Calculations on Pd₆Cu₅Au (space group Cmmm, orthorhombic) with r²SCAN yield a hull distance of 23 meV atom⁻¹, a cohesive energy of 4.06 eV per atom, a N(E_F) of 0.55 per eV per atom, an unrenormalized Sommerfeld coefficient γ_0 of 15.6 mJ/(mol K²), a density ρ of 11.55 g/cm^3 and a heat of formation with spin-orbit effects included of -0.101 eV per atom. With r²SCAN, we obtain for Sc8FeBi2 (space group Immm) a hull distance of 144 meV atom⁻¹, a cohesive energy of 4.01 eV per atom, a N(E_F) of 0.74 per eV per atom, an unrenormalized Sommerfeld coefficient γ_0 of 19.4 mJ/(mol K²), a density ρ of 5.61 g/cm^3 and a heat of formation with spin-orbit effects included of -0.215 eV per atom. Calculations on Y₄PdBi (space group P2₁/m, monoclinic) with r²SCAN yield a hull distance of 62 meV atom⁻¹, a cohesive energy of 4.46 eV per atom, a N(E_F) of 0.72 per eV per atom, an unrenormalized Sommerfeld coefficient γ_0 of 10.20 mJ/(mol K²), a density ρ of 6.49 g/cm^3 and a heat of formation with spin-orbit effects included of -0.631 eV per atom. Calculations on YMn₃Si₂ (space group C2/m, monoclinic) with r²SCAN yield a hull distance of 44 meV atom⁻¹, a cohesive energy of 4.36 eV per atom, a N(E_F) of 0.68 per eV per atom, an unrenormalized Sommerfeld coefficient γ_0 of 9.60 mJ/(mol K²) and a density ρ of 5.28 g/cm^3. With r²SCAN, we obtain for Ca₂CoRhO₆ (space group P1̄, triclinic) a hull distance of 89 meV atom⁻¹, a cohesive energy of 5.04 eV per atom, a N(E_F) of 0.38 per eV per atom, an unrenormalized Sommerfeld coefficient γ_0 of 9.0 mJ/(mol K²) and a density ρ of 5.27 g/cm^3. Calculations on Zr₆AuBi (space group Pm3̄, cubic) with r²SCAN yield a hull distance of 18 meV atom⁻¹, a cohesive energy of 5.31 eV per atom, a N(E_F) of 0.62 per eV per atom, an unrenormalized Sommerfeld coefficient γ_0 of 11.60 mJ/(mol K²), a density ρ of 9.03 g/cm^3 and a heat of formation with spin-orbit effects included of -0.329 eV per atom. With r²SCAN, we obtain for MgZr₆N (space group P1̄, triclinic) a hull distance of 98 meV atom⁻¹, a cohesive energy of 5.51 eV per atom, a N(E_F) of 0.77 per eV per atom, an unrenormalized Sommerfeld coefficient γ_0 of 14.56 mJ/(mol K²) and a density ρ of 5.82 g/cm^3. Calculations on La5Sn3I (space group P63/mcm) with r²SCAN yield a hull distance of 0.0 meV atom⁻¹, a cohesive energy of 4.43 eV per atom, a N(E_F) of 0.41 per eV per atom, an unrenormalized Sommerfeld coefficient γ_0 of 8.82 mJ/(mol K²), a density ρ of 6.57 g/cm^3 and a heat of formation with spin-orbit effects included of -1.023 eV per atom. With r²SCAN, we obtain for LiMgPdSn-type MnCoNiGa a hull distance of 0.0 meV atom⁻¹, a cohesive energy of 4.23 eV per atom, a N(E_F) of 0.24 per eV per atom, an unrenormalized Sommerfeld coefficient γ_0 of 2.28 mJ/(mol K²) and a density ρ of 8.51 g/cm^3. Calculations on LaRh₂O₅ (space group Pnma, orthorhombic) with r²SCAN yield a hull distance of 4 meV atom⁻¹, a cohesive energy of 5.47 eV per atom, a N(E_F) of 0.27 per eV per atom, an unrenormalized Sommerfeld coefficient γ_0 of 5.12 mJ/(mol K²) and a density ρ of 7.50 g/cm^3. Calculations on TaNi₄Ga₃ (space group R3̄m, rhombohedral) with r²SCAN yield a hull distance of 76 meV atom⁻¹, a cohesive energy of 4.71 eV per atom, a N(E_F) of 0.54 per eV per atom, an unrenormalized Sommerfeld coefficient γ_0 of 10.16 mJ/(mol K²), a density ρ of 10.33 g/cm^3 and a heat of formation with spin-orbit effects included of -0.328 eV per atom. With r2SCAN+rVV10, we obtain for Y₇Te₂ (space group Pnma, orthorhombic) a hull distance of 51 meV atom⁻¹, a cohesive energy of 4.60 eV per atom, a N(E_F) of 0.56 per eV per atom, an unrenormalized Sommerfeld coefficient γ_0 of 11.88 mJ/(mol K²), a density ρ of 5.22 g/cm^3 and a heat of formation with spin-orbit effects included of -0.663 eV per atom. With r²SCAN, we obtain for Pd₂Zn₆Al (space group C2/m, monoclinic) a hull distance of 112 meV atom⁻¹, a cohesive energy of 2.58 eV per atom, a N(E_F) of 0.29 per eV per atom, an unrenormalized Sommerfeld coefficient γ_0 of 6.12 mJ/(mol K²) and a density ρ of 8.03 g/cm^3. With r²SCAN, we obtain for Nb₆Mo₅Mn (space group Immm, orthorhombic) a hull distance of 26 meV atom⁻¹, a cohesive energy of 5.92 eV per atom, a N(E_F) of 0.63 per eV per atom, an unrenormalized Sommerfeld coefficient γ_0 of 17.8 mJ/(mol K²) and a density ρ of 9.14 g/cm^3. Calculations on AuInGa2 (space group P21/m) with r²SCAN yield a hull distance of 109 meV atom⁻¹, a cohesive energy of 2.97 eV per atom, a N(E_F) of 0.32 per eV per atom, an unrenormalized Sommerfeld coefficient γ_0 of 2.96 mJ/(mol K²), a density ρ of 9.42 g/cm^3 and a heat of formation with spin-orbit effects included of -0.105 eV per atom. Calculations on CaNi₄Ge (space group Cmmm, orthorhombic) with r²SCAN yield a hull distance of 0.0 meV atom⁻¹, a cohesive energy of 4.40 eV per atom, a N(E_F) of 0.56 per eV per atom, an unrenormalized Sommerfeld coefficient γ_0 of 7.92 mJ/(mol K²) and a density ρ of 6.97 g/cm^3.